r²SCAN+rVV10 predicts that Pnma YScO3(001) on Pm-3m KMgF3(110) has an ideal work of separation of 2.14 J/m², a shortest film–substrate distance of 2.01 Å and an interfacial dipole of 0.156 eV.

r²SCAN+rVV10 predicts that the monoclinic Nb2Se3(10-1)/orthorhombic SrCO3(101) interface (remark: this method failed a lab check: work of separation) has an ideal work of separation of 0.39 J/m².

r²SCAN+rVV10 gives R-3m NaYS2(10-14) on Fm-3m CaS(100) an ideal work of separation of 1.23 J/m², a shortest film–substrate distance of 2.78 Å and an interfacial dipole of 0.312 eV.

r²SCAN+rVV10 predicts that the hexagonal La(0001)/fluorite-type DyH2(111) interface has an ideal work of separation of 1.63 J/m², a shortest film–substrate distance of 2.41 Å and a ΔΦ (film relative to the substrate) of 0.449 eV.

r²SCAN+rVV10 gives the cubic SrTiO3(100)/cubic SnF3(100) interface an ideal work of separation of 1.22 J/m², a shortest film–substrate distance of 1.98 Å and an interfacial dipole of -3.24 eV.

r²SCAN+rVV10 gives the hexagonal Re(10-10)/hexagonal ZrNi3(0001) interface an ideal work of separation of 5.23 J/m², a shortest film–substrate distance of 2.51 Å and a ΔΦ (film relative to the substrate) of 0.136 eV.

r²SCAN+rVV10 predicts that the CsCl-type ThTe(111)/InSe(0001) [P63/mmc] interface (remark: this method failed a lab check: work of separation) has an ideal work of separation of 2.29 J/m².

r²SCAN+rVV10 gives the cubic Ir(100)/PbFCl-type LaSF(001) interface (remark: this method failed a lab check: work of separation) an ideal work of separation of 2.36 J/m².

r²SCAN+rVV10 gives the orthorhombic PdSi(011)/tetragonal BaMoO4(101) interface (remark: this method failed a lab check: work of separation) an ideal work of separation of 0.73 J/m².

r²SCAN+rVV10 gives the tetragonal SnO(001)/orthorhombic antiperovskite Ba3GeO(010) interface an ideal work of separation of 0.49 J/m² and a shortest film–substrate distance of 3.76 Å.

r²SCAN+rVV10 gives Cmcm YSi(001) on Fm-3m NaCl(100), fit 2 (remark: this method failed a lab check: work of separation) an ideal work of separation of 0.567 J/m².

r²SCAN+rVV10 predicts that the cubic ErSb(100)/cubic AcH2(111) interface has an ideal work of separation of 1.17 J/m², a shortest film–substrate distance of 2.26 Å and a ΔΦ (film relative to the substrate) of 1.81 eV.